DFT results

AM05 predicts that cubic Laves phase HfMo2 has a calculated band gap of 0.0 eV. Measurements on HfMo2 (Laves) find a band gap of 0 eV (a metal, no gap).

r2SCAN predicts that MgIr2Se4 [Fd-3m] has a calculated band gap of 1.1 eV.

HSE06 predicts that BaBiBSe4 [P21/m] has a calculated band gap of 1.8 eV.

HSE06 gives MgN2W [R3m] a calculated band gap of 1.7 eV.

r2SCAN predicts that TcP3 [Pnma] has a calculated band gap of 0.5 eV.

HSE06 gives Cr2VTe6 [C2/m] a calculated band gap of 0.0 eV.

HSE06 predicts that As2Ba2Sn [P2_1/c] has a calculated band gap of 0.8 eV.

LDA+SOC gives ordered InAs0.5P0.5 [P4/mmm] (1/1 superlattice) a calculated band gap of 0.0 eV.

HSE06 gives Br5ClRb2Sn [I4mm] a calculated band gap of 2.4 eV.

HSE06 predicts that Al2MgO4 [R3m] has a calculated band gap of 6.5 eV.

vdW-DF-cx gives MnV3Se8 [P-3m1] a calculated band gap of 0.0 eV.

HSE06 gives Gd5Tc2O12 [C2/m] a calculated band gap of 1.2 eV.

HSE06 gives Ba5O12Pu2 [P-1] a calculated band gap of 3.4 eV.

HSE06 gives ordered In0.5Al0.5N [R-3m] a calculated band gap of 3.1 eV. In experiments on In0.5Al0.5N (alloy, wurtzite, P63mc), the optical gap is 2.56 eV (film, sputtered on sapphire, degenerate n-type 10^20-10^21 cm-3, Burstein-Moss shifted).

HSE06 gives InMnTe3Y [Pnma] a calculated band gap of 1.5 eV.

r2SCAN gives AsLaP2Si [Pna2_1] a calculated band gap of 0.3 eV.